Simulation summary

Zr4NiGa (P4/mcc) | DFT (PBEsol) | volume of the unit cell: 225.2 Å³ | number of formula units Z: 2
Pd2Si (P-62m) | vdW-DF-cx | volume of the conventional unit cell: 126.1 Å³ | number of formula units Z: 3 | volume per atom: 14.01 Å³
CaRh2O4 (Pnma) | hybrid DFT (HSE06) | unit-cell volume (28 atoms): 299.9 Å³
AlVO4 (P-1) | hybrid DFT (HSE06) | conventional cell volume: 424.1 Å³ | number of atoms in the cell: 36
Ba4H4At3Br (I4mm) | r2SCAN+SOC | unit cell volume (24 atoms): 724.5 Å³
AgZn2GaS4 (Pmn21) | SevenNet-l3i5 (machine-learned potential) | volume of the conventional unit cell (16 atoms): 339.0 Å³
Pb5SSe4 (P-1) | PET-OMAD-S (machine-learned potential) | cell volume: 278.7 Å³ | number of formula units Z: 1 | volume per atom: 27.87 Å³
Li2GeSSe2 (Cmc21) | hybrid DFT (HSE06) | unit cell volume: 544.6 Å³ | number of formula units Z: 4
Mg3ScAlN4 (P21/c) | DFT (r2SCAN) | cell volume (36 atoms): 421.6 Å³
SnSi5C6 (Pm) | DFT (PBEsol) | unit-cell volume (12 atoms): 134.0 Å³
SrPbTeO6 (P312) | MACE-MPA-0 (machine-learned potential) | unit cell volume: 144.3 Å³ | number of atoms in the cell: 9
B3AsO6 (Pa-3) | DFT (r2SCAN) | unit cell volume: 1343 Å³ | number of atoms in the cell: 80
SrLaAgTe2Se (Cmcm) | r2SCAN+rVV10 | volume of the unit cell (Z = 4): 728.6 Å³
In5PAs4 (Imm2) | hybrid DFT (HSE06) | unit cell volume: 556.7 Å³ | number of atoms in the cell: 20
TiZrNTe2 (R3m) | PBE+D3(BJ) | volume of the conventional unit cell (hexagonal axes, 15 atoms): 289.6 Å³
SrSn3O4 (P-62c) | hybrid DFT (HSE06) | unit cell volume: 291.7 Å³ | number of formula units Z: 2 | volume per atom: 18.23 Å³